[DFT (r2SCAN)] Y3ScP4 (P2/c, No. 13): formation energy = -1.80 eV per atom
[DFT (PBEsol)] ordered Pt5Zn0.5Hg0.5Al2 (Immm, No. 71): formation energy = -0.70 eV per atom
[DFT (r2SCAN)] pseudobrookite Sc2TiO5: formation energy = -3.66 eV per atom
[DFT (r2SCAN)] HfCr3C2N2 (R-3m, No. 166) (remark: not the ground state; doubtful): formation energy = -0.55 eV per atom
[DFT (r2SCAN)] Rb2TbHoO4 (P2/m, No. 10): formation energy = -2.97 eV per atom
[r²SCAN+rVV10] ScNiAl2 (Cmcm, No. 63): formation energy = -0.69 eV per atom
[DFT (r2SCAN)] AgZnF5 (P-1, No. 2): formation energy = -1.74 eV per atom
[WC] Mg2Cd4TeSSe4 (C2/m) (remark: doubtful: it includes the strain energy of another functional's geometry): formation energy = -0.69 eV per atom
[r²SCAN+rVV10] CsKPo (Pnma): formation energy = -1.14 eV per atom
[DFT (r2SCAN)] FeCoB2 (Pmc21): formation energy = -0.23 eV per atom
[r²SCAN+D3(BJ)] BiSb3S2Se2Te2 (Cm, No. 8): formation energy = -0.29 eV per atom
[r²SCAN+rVV10] Na2SeS4 (P21/c): formation energy = -0.57 eV per atom
[r²SCAN+U] La2CuNiO6 (P-1, No. 2): formation energy = -2.39 eV per atom
[r²SCAN+rVV10] H2S·2HF (P1, No. 1): formation energy = -1.00 eV per atom
[MACE-MPA-0 (machine-learned potential)] Mn3Co5RuBi3 (Imm2, No. 44): formation energy = 0.24 eV per atom
[LAK] In2AlNP2 (Imm2, No. 44) (remark: doubtful: it includes the strain energy of another functional's geometry): formation energy = -0.39 eV per atom